First-principles data

* tetragonal MnMoCo$_2$Ni$_4$ (space group P4/mmm), (1+1) SL: PET-OMat-S (machine-learned potential) C$_{44}$ 135.8 GPa, Poisson's ratio (Voigt–Reuss–Hill average) 0.272, isotropic aggregate V$_P$ 5.981 km s⁻¹, polycrystalline transverse sound velocity 3.349 km s⁻¹, Debye temperature (elastic) 491.8 K
* Pm-3m Mg3NF3(100) on Pnma MoO3(100): r2SCAN+rVV10 with HSE06 band edges E$_v$(Mg$_3$NF$_3$) - E$_v$(MoO$_3$) 1.96 eV, E$_c$(Mg$_3$NF$_3$) - E$_c$(MoO$_3$) 4.24 eV
* cubic NaCl(100)/palmierite-type Ba$_3$P$_2$O$_8$(0001) heterojunction: r2SCAN+rVV10 with HSE06 band edges E$_v$(NaCl) - E$_v$(Ba$_3$P$_2$O$_8$) -1.07 eV, E$_c$(NaCl) - E$_c$(Ba$_3$P$_2$O$_8$) -1.45 eV
* tetragonal Ta$_2$CuAl (space group I4/mmm): SevenNet-l3i5 (machine-learned potential) mean atomic volume 15.8 Å3/atom
* orthorhombic La$_5$CoIrAu$_2$ (space group Cmc2$_1$): r2SCAN E$_f$ -0.57 eV atom⁻¹
* tetragonal K$_2$CAs$_2$ (space group I4/mmm): SCAN0 theoretical bandgap 2.69 eV
* monoclinic MgNb$_2$O$_6$ (space group C2/m): r2SCAN 46 component of the elastic stiffness tensor in Voigt notation -8.6 GPa
* hexagonal Y$_2$Ni$_2$GeSi (space group P$\bar{6}$m2): r2SCAN (remark: metallic, and in good metals electrons carry most of the heat) Pugh's ductility index (B/G) 2.62, longitudinal sound velocity 5.17 km s⁻¹, transverse elastic wave velocity v$_t$ 2.60 km s⁻¹, average speed of sound 2.92 km s⁻¹, Debye temperature T$_D$ 329 K, minimum lattice contribution to the thermal conductivity 0.83 W/mK
* pseudo-hollandite TlCr$_5$S$_8$: r2SCAN total magnetic moment per atom 0.00 μB/atom
* triclinic Na$_2$HfSi$_2$O$_7$ (space group P$\bar{1}$), Si on the Hf site (Si$_{Hf}$): r2SCAN with HSE06 band edges (remark: further charges may be stable) 0–0 transition energy for electron capture starting from charge state +1 5.06 eV, E$_{rel}$ (e⁻ capture at q = +1) 2.01 eV, average phonon energy for electron capture in charge state +1 66 meV, lower-bound estimate of the Huang–Rhys parameter S for electron trapping in charge state +1 30.6, classical electron capture barrier for charge state +1 1.15 eV, photoluminescence peak energy for radiative recombination of a conduction-band electron with the defect in charge state +1 3.04 eV
* rhombohedral CdIn$_4$As$_4$Se (space group R3m), C atom occupying an As lattice site (C$_{As}$), 3a position (0, 0, 0.25), optimal growth conditions for forming this defect: r2SCAN+rVV10 with HSE06 band edges ΔE$_f$(q = 0) with the Fermi energy at the VBM 2.53 eV, ΔE$_f$(q = -1) with the Fermi energy at the VBM 2.57 eV
* hexagonal MnAl$_5$ (space group P$\bar{6}$2m), (0001) in-plane biaxial strain of +1.5%: r2SCAN softest optical mode frequency at q = 0 (negative if unstable) 183.6 cm⁻¹
* TaTiW6 (space group P4/mmm): MACE-MPA-0 (machine-learned potential) softest optical mode frequency at q = 0 (negative if unstable) 127.4 cm⁻¹
* monoclinic LaY$_3$Sb$_2$Se$_2$ (space group Pm), (100) in-plane biaxial strain of -1.5%: r2SCAN+SOC mean atomic volume 27.7 Å3/atom
* monoclinic C$_{12}$H$_{14}$Cl$_2$O$_4$ (space group C2/c): HSE06 theoretical lowest direct bandgap 2.47 eV, theoretical band gap in the presence of spin-orbit coupling 2.47 eV
* monoclinic CaSi$_7$N$_{10}$ (space group Pc): r2SCAN elastic shear modulus 96 GPa, modulus of elasticity 242 GPa